Compound, Symmetry, Functional, Result
barium strontium rhodium oxide Ba₂SrRhO₆, No. 12, r2SCAN, elastic constant C44 24.3 GPa; elastic constant C55 54.6 GPa; elastic constant C66 14.2 GPa; elastic constant C15 13.8 GPa; elastic constant C25 -21.4 GPa; elastic constant C35 -5.9 GPa
CoFeO(BO3) warwickite, Pnma, r2SCAN+U, elastic constant C11 296 GPa; elastic constant C12 108 GPa; elastic constant C13 127 GPa; elastic constant C22 233 GPa; elastic constant C23 107 GPa; elastic constant C33 303 GPa
Y10Ga3Sb3, P-62m, r2SCAN, elastic constant C11 144 GPa; elastic constant C12 43.0 GPa; elastic constant C13 31.3 GPa; elastic constant C33 107 GPa; elastic constant C44 42.2 GPa
C₅H₈NO₈PSr₂, No. 2, r2SCAN+rVV10, elastic constant C24 13.9 GPa; elastic constant C25 1.9 GPa; elastic constant C26 11.7 GPa; elastic constant C34 15.3 GPa; elastic constant C35 -1.4 GPa; elastic constant C36 0.9 GPa
C12H26Cl4N2O2Pt, P-1, r2SCAN+rVV10, elastic constant C44 3.0 GPa; elastic constant C55 3.9 GPa; elastic constant C66 6.0 GPa; elastic constant C14 -0.2 GPa; elastic constant C15 -0.6 GPa; elastic constant C16 0.8 GPa
calcium aluminum silicide Ca₄Al₅Si₆, No. 36, r2SCAN, elastic constant C11 102 GPa; elastic constant C12 53.7 GPa; elastic constant C13 36.4 GPa; elastic constant C22 108 GPa; elastic constant C23 25.7 GPa; elastic constant C33 114 GPa
Sr₂Zn₂AsP₂, No. 12, r2SCAN, elastic constant C44 47.7 GPa; elastic constant C55 42.0 GPa; elastic constant C66 33.2 GPa; elastic constant C15 -6.1 GPa; elastic constant C25 3.4 GPa; elastic constant C35 -5.7 GPa
MoIr₅ intermetallic, No. 65, r2SCAN, elastic constant C11 589 GPa; elastic constant C12 255 GPa; elastic constant C13 246 GPa; elastic constant C22 588 GPa; elastic constant C23 239 GPa; elastic constant C33 591 GPa
Ba₅Re₃O₁₅Br, No. 185, r2SCAN, elastic constant C11 94.2 GPa; elastic constant C12 40.4 GPa; elastic constant C13 41.7 GPa; elastic constant C33 89.7 GPa; elastic constant C44 22.9 GPa
calcium scandium gallium selenide Ca₂ScGaSe₅, No. 36, r2SCAN, elastic constant C11 113 GPa; elastic constant C12 24.5 GPa; elastic constant C13 25.1 GPa; elastic constant C22 71.9 GPa; elastic constant C23 39.4 GPa; elastic constant C33 66.4 GPa
NbO(AsO4), Pnma, r2SCAN, elastic constant C11 214 GPa; elastic constant C12 75.3 GPa; elastic constant C13 83.2 GPa; elastic constant C22 201 GPa; elastic constant C23 82.5 GPa; elastic constant C33 159 GPa
ZrCu, P21/m, r2SCAN, elastic constant C11 157 GPa; elastic constant C12 92.9 GPa; elastic constant C13 103 GPa; elastic constant C22 198 GPa; elastic constant C23 98.6 GPa; elastic constant C33 191 GPa
Cu3In3O8, P21/c, r2SCAN, elastic constant C46 -1.5 GPa
Ba4Cu3Ge20, Pm-3n, r2SCAN, elastic constant C11 98.9 GPa; elastic constant C12 47.9 GPa; elastic constant C44 39.0 GPa
Y4Pd12In, Im-3m, r2SCAN, elastic constant C11 174 GPa; elastic constant C12 114 GPa; elastic constant C44 28.7 GPa
Ag₂HgSiTe₃Se, No. 8, r2SCAN+rVV10, elastic constant C44 17.8 GPa; elastic constant C55 19.7 GPa; elastic constant C66 8.8 GPa; elastic constant C15 -0.5 GPa; elastic constant C25 1.5 GPa; elastic constant C35 0.0 GPa